DFT results

When CrN2Ti3 (Imma) is calculated with DFT (PBEsol), the conventional cell volume is 272.8 Å³ and the number of atoms in the cell is 24.